crystal	symmetry	system	method	remark	result
Rh4Co	C2/m	-	r²SCAN	-	density of states within about 0.2 eV of the Fermi level 1.228 states/eV per atom; spin polarisation near the Fermi level -8.59 %; largest spin moment on one atom 2.124 μB
TaIr2Cu	I4/mmm	biaxial ε∥ = -1.6%, (001) plane	PBEsol	-	density of states within about 0.2 eV of the Fermi level 0.573 states/eV per atom; mean Fermi velocity 5.250 10⁵ m/s; energy relative to the unstrained cell 6.207 meV/atom; mean in-plane stress, positive in tension -4.560 GPa
Tl2LiMnH6	P-3m1	under 6 GPa	PBEsol	-	density of states within about 0.2 eV of the Fermi level 0.292 states/eV per atom; spin polarisation near the Fermi level -87.53 %; largest spin moment on one atom 1.860 μB; magnetocrystalline anisotropy (positive for an easy axis) -0.040 meV/atom; magnetocrystalline anisotropy per volume (positive for an easy axis) -0.668 MJ/m³; orbital moment of the most magnetic element 0.000 μB
L11-ordered AuCu	-	(11-20) face, 12.7 Å thick layer	PBEsol+D3(BJ)	-	density of states within about 0.2 eV of the Fermi level 0.333 states/eV per atom
BaCaCuGa	R3m	-	r²SCAN	-	density of states within about 0.2 eV of the Fermi level 0.731 states/eV per atom; mean Fermi velocity 3.174 10⁵ m/s; Drude plasma energy (mean over directions) 2.862 eV; Drude plasma energy (in the basal plane) 2.967 eV; Drude plasma energy (along c) 2.637 eV; resistivity times mean free path, ρλ (mean over directions) 27.29 10⁻¹⁶ Ω m²
VMn2GaO6	R3	-1.6% biaxial strain in the (0001) plane	r²SCAN	-	density of states within about 0.2 eV of the Fermi level 0.229 states/eV per atom; spin polarisation near the Fermi level 100 %; largest spin moment on one atom 4.113 μB; energy relative to the unstrained cell 6.420 meV/atom; mean in-plane stress, positive in tension -6.195 GPa
Ba2SbGeAs	P21/m	on the lattice of Ba2SbSnAs	PBEsol	doubtful	density of states within about 0.2 eV of the Fermi level 0.127 states/eV per atom
TiAg4	I4/m	-	OFR2	doubtful: the average over energy may be far from the value at the Fermi level itself, and can even change the other way	density of states within about 0.2 eV of the Fermi level 0.660 states/eV per atom
Nb4AgSnC2	P-6m2	(11-20) face, 6.3 Å thick layer	r²SCAN	-	density of states within about 0.2 eV of the Fermi level 0.609 states/eV per atom
ScZrIn	P63/mmc	(10-10) face, 13.0 Å thick layer	HSE06	doubtful: the cells may differ in a second way, such as a distortion that only some of them made, so their differences needn't come from the stated change	density of states within about 0.2 eV of the Fermi level 1.013 states/eV per atom
MgZn2SbS4	I-42m	-	LDA	-	density of states within about 0.2 eV of the Fermi level 0.735 states/eV per atom
Mo4Ag3	Fmmm	-	r²SCAN	-	density of states within about 0.2 eV of the Fermi level 0.731 states/eV per atom
HfZrI4Cl2	C2	biaxial ε∥ = +1%, (001) plane	OFR2	doubtful	density of states within about 0.2 eV of the Fermi level 0.408 states/eV per atom
Co3Si	P63/mmc	+3% uniaxial strain along [0001]	HSE06	-	density of states within about 0.2 eV of the Fermi level 0.496 states/eV per atom; energy relative to the unstrained cell 12.47 meV/atom; uniaxial stress, positive in tension 13.29 GPa
MgLa2NiIn	P4/mmm	strained +1.5% in shear between [110] and [001]	HSE06	-	density of states within about 0.2 eV of the Fermi level 0.618 states/eV per atom; energy relative to the unstrained cell 0.491 meV/atom; shear stress 0.369 GPa
Y3LuCo4	Cm	under 5 GPa	r²SCAN	-	density of states within about 0.2 eV of the Fermi level 0.844 states/eV per atom